Calculated properties

| Crystal | Space group | System | Theory | Remark | Result |
|---|---|---|---|---|---|
| Ca₄Al₆O₁₂(O₂) | Fmm2 | (331) slab | r2SCAN meta-GGA | may be polar | surface energy σ 1.57 J m-2 |
| IrPd₃B₂ | Pm | - | r2SCAN meta-GGA | - | orbital-resolved DOS at EF for Ir 5d (eV⁻¹ per Ir atom) 0.42; orbital-resolved DOS at EF for Pd 4d (eV⁻¹ per Pd atom) 0.17; orbital-resolved DOS at EF for B 2p (eV⁻¹ per B atom) 0.13 |
| Bi₂Si₃O₉ | P6₃/m | substitutional Ru on the Si site, sublattice concentration 1/6 | HSE06 hybrid DFT | - | lattice constant a 6.935 Å; c lattice constant 9.687 Å; doped-site bond distance d_avg, averaged over the 4 nearest neighbours 1.860 Å; relative change in mean atomic volume 1.448 % |
| Li₄FeSnO₆ | C2 | - | HSE06 hybrid DFT | - | theoretical minimum direct band gap 1.74 eV; theoretical Eg^SOC 1.52 eV |
| Y4BiAs3 | P63/mmc | - | r²SCAN+rVV10 | - | nearest-neighbour bond length d(Y–As) 2.88 Å; nearest-neighbour bond length d(Y–Bi) 3.15 Å |
| ZnGa₂Se₄(100) (I-4) on top of GaAs(100) (F-43m) | - | - | r²SCAN+rVV10 with HSE06 band edges | - | Ev(ZnGa₂Se₄) - Ev(GaAs) -1.15 eV; Ec(ZnGa₂Se₄) - Ec(GaAs) -0.0278 eV |
| Te2O5 | P21 | Te vacancy, site 2a at 0.14 0 0.38, in equilibrium with the phases into which the crystal would decompose | r²SCAN with HSE06 band edges | further charges may be stable | E_f(q = +2, EF = E_VBM) 1.94 eV; E_f(q = +1, EF = E_VBM) 3.43 eV; E_f(q = 0, EF = E_VBM) 5.15 eV; E_f(q = -1, EF = E_VBM) 7.39 eV; E_f(q = -2, EF = E_VBM) 9.31 eV |
| YAuGe | Imm2 | - | r2SCAN meta-GGA | - | formation energy from the elements -0.88 eV/atom |
| InScCu₂O₂Te₂ | P4mm | - | DFT (PBEsol) | - | lowest Γ-point phonon frequency excluding acoustic modes (imaginary reported as negative) 33.06 cm-1 |
| hexagonal LiO | - | - | DFT (PBEsol) | - | lowest Γ-point phonon frequency excluding acoustic modes (imaginary reported as negative) 129.9 cm-1; average κL at 300 K 5.704 W/m·K; κ_lat ⊥ c at 300 K 6.190 W/m·K; κL along the c axis at 300 K 4.734 W/m·K; isotropic average of the lattice thermal conductivity tensor at 300 K in the absence of isotopic disorder 5.755 W/m·K |
| Ta6GeSi2 | P-62m | - | DFT-LDA | - | formation energy from the elements -0.37 eV/atom |
| wurtzite BeO | P63mc | Li on Be's site next to interstitial H | HSE06 hybrid DFT | shallow levels aren't counted | highest thermodynamically stable charge state 1 e; lower limit of the stable charge-state range -2 e |
| Pd₇B₃ | P6₃mc | - | r2SCAN meta-GGA | - | incompressibility 189 GPa |
| NaAg₂OsCl₈ | P2/m | - | r²SCAN+rVV10 | - | number of electrons in occupied 4d states per Ag atom 9.8; EF-referenced center of mass of the occupied Ag 4d partial DOS -2.54 eV; number of electrons in occupied 5d states per Os atom 6.0; EF-referenced center of mass of the occupied Os 5d partial DOS -4.00 eV; number of electrons in occupied 3p states per Cl atom 5.4; EF-referenced center of mass of the occupied Cl 3p partial DOS -3.19 eV |
| NiRhIr6 | P4/mmm | - | r2SCAN meta-GGA | - | incompressibility 337 GPa |
| Nb₅Sn | Cmmm | - | r2SCAN meta-GGA | - | rigidity modulus 54.3 GPa; Young's modulus 147 GPa; lateral contraction ratio ν 0.36; density 8.72 g/cc; bulk modulus under hydrostatic loading 169 GPa; universal anisotropy 0.30 |
| GaC4N2H4Cl3 | C2/c | - | r²SCAN+rVV10 | - | avg. Bader vol. (Ga) 9.6 Å³; avg. Bader vol. (C) 9.7 Å³; avg. Bader vol. (N) 12.8 Å³; avg. Bader vol. (H) 5.7 Å³; avg. Bader vol. (Cl) 32.7 Å³ |
| SrNi₂S₃ | P4₁2₁2 | - | r2SCAN meta-GGA | - | Sr-site Vzz -3.42 ×10²¹ V/m²; η of the EFG at Sr 0.43; unsigned quadrupole coupling constant (QCC) of Sr 25.2 MHz; highest zero-field quadrupole resonance frequency of the Sr nuclei 4.14 MHz; Ni-site Vzz -9.59 ×10²¹ V/m²; η of the EFG at Ni 0.55 |
| Ge4TeSe3 | Pmn21 | (100) surface, ending in Ge2Se2 over Ge2TeSe, from the bulk band edges | r²SCAN+rVV10 | - | surface electron affinity χ 3.87 eV |
| TlGeIBr₂ | Cm | - | r²SCAN+rVV10 | - | electron DOS effective mass 0.58 mₑ; CB effective density of states at 300 K 1.1e+19 cm⁻³; energy difference between the first and second conduction bands 0.28 eV; effective mass of a hole (m*h) 0.13 mₑ; density of states effective mass of holes 0.13 mₑ; effective valence band density of states (300 K) 1.1e+18 cm⁻³ |
| V₃NiIr₂ | Cmmm | - | r2SCAN meta-GGA | - | ρ × λ (worst axis) 12.8 ×10⁻¹⁶ Ω m² |
| C₈H₁₄Cl₄O₅Sn₂ | P-1 | - | r²SCAN+rVV10 | - | nearest-neighbour bond length d(H–C) 1.08 Å; nearest-neighbour bond length d(C–O) 1.24 Å; nearest-neighbour bond length d(C–Cl) 1.77 Å; nearest-neighbour bond length d(Sn–O) 2.05 Å |
| BaSm₂O₄ | Pnma | - | r2SCAN meta-GGA | - | elastic stiffness constant C11 156 GPa; elastic stiffness constant C12 71.8 GPa; elastic stiffness constant C13 65.0 GPa; elastic stiffness constant C22 244 GPa; elastic stiffness constant C23 87.0 GPa; elastic stiffness constant C33 188 GPa |
| BaAg₂Ga₃ | Cmcm | - | r2SCAN meta-GGA | - | orbital-resolved DOS at EF for Ba 5d (eV⁻¹ per Ba atom) 0.40; orbital-resolved DOS at EF for Ag 4d (eV⁻¹ per Ag atom) 0.051; orbital-resolved DOS at EF for Ga 4s (eV⁻¹ per Ga atom) 0.049; orbital-resolved DOS at EF for Ga 4p (eV⁻¹ per Ga atom) 0.26 |